We ran PBE+D3(BJ) on a sheet of PtS2 (P-3m1) (4 layers) and found that its cleavage energy Ecl is 0.61 J m-2.